Simulation summary

| Formula | Space group | System | Theory | Remark | Result |
|---|---|---|---|---|---|
| Cs₂NaMoF₆ | Fm3̄m, no. 225 | - | revTPSS | - | volume 17.5 Å³/atom |
| Sc₄GeS₂(130) | Cmcm, no. 63 | - | DFT-r2SCAN | - | surface energy 0.91 J/m2 |
| BaLa5Se6 | C2/m | - | r2SCAN+rVV10 | - | states at the Fermi level 0.54 per eV per atom |
| hexagonal CaTa₄O₁₁(101̄2)/orthorhombic ZnGeN₂(100) junction | - | - | r2SCAN+rVV10 | - | shortest distance across 1.81 Å |
| C₁₄H₁₂O₈S₄ | P1̄, no. 2 | +1% biaxial strain in the (001) plane | r2SCAN+D3(BJ) | doubtful | electron effective mass 3.15 m_e |
| ZnSiBi2 | P-4m2 | - | r2SCAN+rVV10, for the best-conducting or the mean polarisation | above a zero of ε1 at 0.32 eV that is too damped to count | energy of the lowest plasmon for the best-conducting or the mean polarisation 13.53 eV |
| NdIrGe₂ | Immm, no. 71 | - | DFT-r2SCAN | - | plasma frequency 3.07 eV; rms Fermi velocity 4.53 ×10⁵ m/s; resistivity times mean free path 25.8 ×10⁻¹⁶ Ω m²; lowest plasma frequency 2.14 eV; highest plasma frequency 4.34 eV; resistivity times mean free path along best axis 13.5 ×10⁻¹⁶ Ω m² |
| CeCoSnH₂ | P6₃/mmc, no. 194 | - | DFT-HSE06 | - | sizes of the largest moments within atomic spheres (Co) 1.17 μB; sizes of the largest moments within atomic spheres (Ce) 0.93 μB |
| TiGeO₄ | Cmmm, no. 65 | on the lattice of SnGeO4 | rigid-ion Morse (force field) | - | bulk modulus 179 GPa |
| TlScS₂ | P6₃/mmc, no. 194 | - | DFT-r2SCAN | - | mean phonon frequency (Tl) 43 cm-1; mean phonon frequency (Sc) 201 cm-1; mean phonon frequency (S) 218 cm-1 |
| CsKIn₂Cl₄ | P2/m, no. 10 | - | r2SCAN+rVV10 | - | volume 34.0 Å³/atom |
| ordered Mg₂.₅Zn₀.₅Ga(112) | I4/mcm, no. 140 | - | DFT-r2SCAN | - | surface energy 0.71 J/m2 |